Ba₂SnTiO₆ (Fm3̄m) (-4.5% axial strain in the [110] direction) was studied in G0W0+BSE, where its Eb (lowest direct exciton) equals 0.682 eV, its lowest optically allowed excitonic transition energy equals 4.319 eV and its BSE refractive index at 589 nm equals 2.293. Within HSE06+BSE, C₂H₈FN₄O₄P (Cc) (-1.5% strain along [001], no Poisson relaxation) is found to have an Eb (lowest direct exciton) of 2.968 eV, a lowest optically allowed excitonic transition energy of 4.822 eV and a BSE refractive index at 589 nm of 1.702. Within G0W0+BSE, BiN₂F₅ (Immm) is found to have an Eb (lowest direct exciton) of 3.677 eV, a lowest optically allowed excitonic transition energy of 4.325 eV and a BSE refractive index at 589 nm of 1.434. Within HSE06+BSE, Sr3V2O8 (C2) (-0.8% biaxial strain in the (001) plane) is found to have an Eb (lowest direct exciton) of 1.879 eV, a lowest optically allowed excitonic transition energy of 3.898 eV and a BSE refractive index at 589 nm of 2.008.